Calculated properties

With EAM (force field), we obtain for fluorite-type Al2Cu (space group Fm-3m) an energy relative to the I4/mcm phase of 233.2 meV atom⁻¹.